DFT results

With r²SCAN shifted to the HSE06 gap, we obtain for vanadium(II) sulfide in No. 194 a threshold energy for direct absorption of 1 per micrometer of 2.84 eV, a calculated onset–gap separation (E<sub>onset</sub> − E<sub>gap</sub>) of 0.17 eV, a threshold energy for direct absorption of 10 per micrometer of 2.97 eV, a direct absorption coefficient at 589 nm of 0.00 per μm and a theoretical maximum power conversion efficiency of a 0.5 μm thick solar cell from direct absorption of 6.3 %.